We ran r²SCAN, from the optical spectrum on Tm3Ni2Ga9 in Immm and found that its plasma frequency of the Drude term is 4.13 eV.
When tantalum gallium boride (Ta5Ga3B) in P63/mcm is calculated with r²SCAN, from the optical spectrum, the plasma frequency of the Drude term is 2.86 eV.